compound & symmetry & case & method & remark & result \\
\hline
amorphous ZrO2 & - & C on O's site, mean over sites & HSE06 & this method missed its lab check; a learned potential made the glass & vertical (Franck–Condon) -2 → -1 transition level above the VBM 1.92 eV; vertical defect level below E_c, charge state -2 to -1 3.29 eV \\
WO₈P₂ & Pnma & hole carriers & HSE06+SOC & The holes are so heavy that they may hop rather than move in bands, which the calculation assumes & Seebeck coefficient at 300 K and a carrier concentration of 1e+18 cm⁻³ 697 μV K⁻¹; Seebeck coefficient at 300 K and a carrier concentration of 1e+19 cm⁻³ 499 μV K⁻¹; Seebeck coefficient at 300 K and a carrier concentration of 1e+20 cm⁻³ 302 μV K⁻¹; Seebeck coefficient at 300 K and a carrier concentration of 1e+21 cm⁻³ 119 μV K⁻¹ \\
BiAsTeSe₂ & R3m & - & r2SCAN+SOC & The undoped crystal's own electrons and holes change the coefficient by 10 μV/K or more up to 10¹⁸ per cm³ at 300 K, up to 10¹⁹ at 600 K and up to 10²⁰ at 900 K, and the second set's often at heavier doping and lower temperature too. Those values, of which some even have their sign reversed, hang on the gap, and on giving electrons and holes the same relaxation time. r2SCAN usually makes a gap too narrow. HSE06 gives these bands a gap of 0.24 eV & undoped thermopower S at 300 K with relaxation time inversely proportional to the DOS -193 μV K⁻¹; undoped thermopower S at 600 K with relaxation time inversely proportional to the DOS -120 μV K⁻¹; undoped thermopower S at 900 K with relaxation time inversely proportional to the DOS -88 μV K⁻¹ \\
CuCeCsS₃ & Cmcm & hole carriers & HSE06+SOC & - & Seebeck coefficient at 600 K and a carrier concentration of 1e+18 cm⁻³ 685 μV K⁻¹; Seebeck coefficient at 600 K and a carrier concentration of 1e+19 cm⁻³ 487 μV K⁻¹; Seebeck coefficient at 600 K and a carrier concentration of 1e+20 cm⁻³ 293 μV K⁻¹; Seebeck coefficient at 600 K and a carrier concentration of 1e+21 cm⁻³ 131 μV K⁻¹ \\
La6RuRh2Ir & R3 & - & r2SCAN & - & L* value 76; color coordinate a* 0.00; CIE 1976 b* coordinate -1; CIELAB chroma C* 1 \\
BiRbSTe & R3m & - & PET-OMAD-S (machine-learned potential) & - & volume per atom 33 Å³/atom \\
CuSrBaAs₂ & Cmc2₁ & - & PET-MAD-S 1.6 (machine-learned potential) & doubtful: it relaxed to a cell whose proportions differ from the given one's by over 8% & minimum optical phonon frequency ω_min at the Γ point (imaginary modes negative) 54.98 cm^-1 \\
LiUN2 & I41/amd & (101) surface, ending in Li over N & r2SCAN & - & magnetic moment within the atomic spheres of the uppermost U atoms 0.91 μ_B \\